Simulation summary

r2SCAN+rVV10 predicts that GeTe2 in I-42d has an energy of formation of 0.0 eV per atom. r2SCAN+rVV10 predicts that NpO₂(NO₃)₂·3H₂O in P-1, no. 2 has an energy of formation of -1.2 eV per atom. DFT-PBEsol predicts that Al₆Pt₄RhNi in I4/mmm, no. 139 has an energy of formation of -0.9 eV per atom. DFT-r2SCAN predicts that InMg₂Pt₃ in P4/mmm, no. 123 has an energy of formation of -0.8 eV per atom.